Simulation summary

r2SCAN, quasi-harmonic to first order, at constant pressure, with the electrons' part, if any gives α-zinc orthovanadate (Zn3V2O8) a heat capacity at constant pressure at room temperature (r2SCAN) of 250 J/(mol K).

r²SCAN gives Y<sub>4</sub>Au<sub>3</sub>Sn [Pmm2, No. 25] a formation energy relative to the convex hull of 33 meV per atom, an atomization energy per atom of 4.66 eV atom⁻¹, a DOS at E<sub>F</sub> of 0.65 per eV per atom, a bare electronic specific heat coefficient γ of 12.24 mJ/(mol K²), a crystallographic density D<sub>x</sub> of 8.89 g/cm³ and an E<sub>form</sub> (SOC) of -0.940 eV atom⁻¹.

r2SCAN+rVV10 gives amorphous indium gallium hafnium oxide (Ga/(In+Ga+Hf) = 0.23, Hf/(In+Ga+Hf) = 0.13) (remark: a learned potential made the glass) a vibrational entropy S<sub>vib</sub> at room temperature of 2.61 k_B per atom and a ZPE of 63.2 meV per atom.

r²SCAN gives V<sub>4</sub>Cr<sub>3</sub>Ir [P4/mmm, No. 123] a formation energy relative to the convex hull of 42 meV per atom, an atomization energy per atom of 4.78 eV atom⁻¹, a DOS at E<sub>F</sub> of 0.33 per eV per atom, a bare electronic specific heat coefficient γ of 6.16 mJ/(mol K²), a crystallographic density D<sub>x</sub> of 8.85 g/cm³ and an E<sub>form</sub> (SOC) of -0.249 eV atom⁻¹.

r2SCAN+rVV10 gives Bi<sub>2</sub>ZnF<sub>12</sub> [P-1, No. 2] a phonon entropy at 50 K of 45 J/(mol K), a phonon entropy at 100 K of 134 J/(mol K), a phonon entropy at 200 K of 288 J/(mol K), a phonon entropy at 298 K of 405 J/(mol K), a phonon entropy at 600 K of 644 J/(mol K) and a phonon entropy at 1000 K of 828 J/(mol K).

r²SCAN gives ZrPO4 [Cm] a C<sub>V</sub>,m at 50 K of 13.2 J/(mol K), a C<sub>V</sub>,m at 100 K of 40.8 J/(mol K), a C<sub>V</sub>,m at 200 K of 79.8 J/(mol K), a C<sub>V</sub>,m at 298 K of 102.0 J/(mol K), a C<sub>V</sub>,m at 600 K of 132.0 J/(mol K) and a C<sub>V</sub>,m at 1000 K of 142.2 J/(mol K).

r2SCAN+rVV10 gives amorphous Al73Hf27 oxynitride with 47% N (remark: a learned potential made the glass) a vibrational entropy S<sub>vib</sub> at room temperature of 1.82 k_B per atom and a ZPE of 85.0 meV per atom.

PBEsol+DMFT gives Ti<sub>2</sub>PtAl<sub>3</sub> [P3m1, No. 156] a Sommerfeld constant of 7.794 mJ/(mol K²).

r²SCAN gives Mn<sub>3</sub>Ni<sub>12</sub>Zn [P4/mmm, No. 123] a formation energy relative to the convex hull of 6 meV per atom, an atomization energy per atom of 4.37 eV atom⁻¹, a DOS at E<sub>F</sub> of 0.48 per eV per atom, a bare electronic specific heat coefficient γ of 18.1 mJ/(mol K²) and a crystallographic density D<sub>x</sub> of 8.73 g/cm³.

r²SCAN gives ScCoCuSi<sub>2</sub> [I-4m2, No. 119] a formation energy relative to the convex hull of 60 meV per atom, an atomization energy per atom of 4.97 eV atom⁻¹, a DOS at E<sub>F</sub> of 0.31 per eV per atom, a bare electronic specific heat coefficient γ of 3.65 mJ/(mol K²) and a crystallographic density D<sub>x</sub> of 5.27 g/cm³.

PBEsol+DMFT gives Fe<sub>3</sub>InSn<sub>2</sub> [P6/mmm, No. 191] (remark: not the ground state) a Sommerfeld constant of 196.20 mJ/(mol K²).

r²SCAN gives LiRhAl<sub>2</sub> [Fm-3m, No. 225] a formation energy relative to the convex hull of 0.0 meV per atom, an atomization energy per atom of 4.29 eV atom⁻¹, a DOS at E<sub>F</sub> of 0.35 per eV per atom, a bare electronic specific heat coefficient γ of 3.28 mJ/(mol K²) and a crystallographic density D<sub>x</sub> of 5.05 g/cm³.